| Compound | Symmetry | Case | Theory | Remark | Result |
|---|---|---|---|---|---|
| ScZrO | P4/nmm, No. 129 | - | optB86b-vdW | - | volume 15 Å³ per atom |
| hexagonal molybdenum mononitride (11-20)/D019 trititanium aluminide (0001) stack | - | - | r2SCAN+rVV10 | - | work of separation 5.38 J/m²; shortest distance across 2.08 Å; contact potential -0.28 eV |
| Ba2CN2Cl2 | C2/m, No. 12 | - | HSE06 | - | mean electron mass 0.48 electron masses |
| Na4U3HfN8 | R-3m, No. 166 | - | r²SCAN | - | electron mass (in the ab plane) 14 m_e |
| rutile germanium dioxide | P42/mnm, No. 136 | - | r²SCAN | - | binding energy of a hydrogen-like acceptor 176.2 meV; binding energy of a hydrogen-like donor 25.5 meV; orbital radius of a hydrogen-like donor 21.7 Å; static permittivity that screens a point charge 12.9 |
| ThSe | Pm-3m | - | r²SCAN | - | absorption of a small sphere in water (400 to 700 nm) 25 μm²/μm³; absorption of a small sphere in water (700 to 1350 nm) 7.4 μm²/μm³ |
| Sn substituting for Ge or Si at the Si0.5Ge0.5/Si(110) heterointerface | - | 1.19×10¹⁴ per cm² | HSE06 | the alloy is an ordered stand-in | segregation energy (from the interior of Si) -0.01 eV; segregation energy (from the interior of Si0.5Ge0.5) -0.02 eV; partition energy (inside Si0.5Ge0.5 less inside Si) 0.01 eV; shift of the band offsets (Si0.5Ge0.5 less Si) -0.01 eV |
| SrGaGe | Imm2 | - | r²SCAN | - | nearest neighbours (Ga–Ge) 2.48 Å; nearest neighbours (Sr–Ga) 3.27 Å |